PtPd$_{2}$ (space group #164) by HSE12s → unit cell volume (3 atoms) 44.59 Å³
BaMgHfZrO$_{6}$ (space group #47) by PBEsol → unit cell volume (Z = 1) 139.2 Å³